| compound | symmetry | theory | result |
|---|---|---|---|
| orthorhombic CrNi5Pt6 | Immm | r2SCAN | formation energy relative to the convex hull 10 meV/atom; cohesive energy Ec 5.25 eV/atom; DOS at EF 1.02 per eV per atom; unrenormalized Sommerfeld coefficient γ0 28.9 mJ/(mol K²); mass density 15.77 g/cm³; formation energy with SOC -0.177 eV/atom |
| tetragonal CuLa2Ni4Sb3 | P-4m2 | r2SCAN | formation energy relative to the convex hull 17 meV/atom; cohesive energy Ec 4.46 eV/atom; DOS at EF 0.46 per eV per atom; unrenormalized Sommerfeld coefficient γ0 10.8 mJ/(mol K²); mass density 8.17 g/cm³; formation energy with SOC -0.659 eV/atom |
| CrFe14Ir | Cmmm | r2SCAN | formation energy relative to the convex hull 14 meV/atom; cohesive energy Ec 4.78 eV/atom; DOS at EF 0.49 per eV per atom; unrenormalized Sommerfeld coefficient γ0 18.2 mJ/(mol K²); mass density 8.85 g/cm³; formation energy with SOC -0.034 eV/atom |
| tetragonal BaIn5Y4 | P4/mmm | r2SCAN | formation energy relative to the convex hull 30 meV/atom; cohesive energy Ec 3.64 eV/atom; DOS at EF 0.58 per eV per atom; unrenormalized Sommerfeld coefficient γ0 13.7 mJ/(mol K²); mass density 6.20 g/cm³ |
| orthorhombic Ni5Si2Zr | Immm | r2SCAN | formation energy relative to the convex hull 104 meV/atom; cohesive energy Ec 5.34 eV/atom; DOS at EF 0.63 per eV per atom; unrenormalized Sommerfeld coefficient γ0 11.84 mJ/(mol K²); mass density 7.35 g/cm³ |
| hexagonal In5La4 | P6_3/mcm | r2SCAN | formation energy relative to the convex hull 109 meV/atom; cohesive energy Ec 3.64 eV/atom; DOS at EF 0.79 per eV per atom; unrenormalized Sommerfeld coefficient γ0 16.83 mJ/(mol K²); mass density 6.81 g/cm³ |
| Ba3NiSn2O9 | P-3m1 | r²SCAN+U | formation energy relative to the convex hull 117 meV/atom; DOS at EF 0.34 per eV per atom; unrenormalized Sommerfeld coefficient γ0 12.0 mJ/(mol K²); mass density 6.98 g/cm³; formation energy with SOC -2.207 eV/atom |
| NiRuRh6 | P4/mmm | r2SCAN | formation energy relative to the convex hull 24 meV/atom; cohesive energy Ec 5.43 eV/atom; DOS at EF 1.04 per eV per atom; unrenormalized Sommerfeld coefficient γ0 19.68 mJ/(mol K²); mass density 12.07 g/cm³ |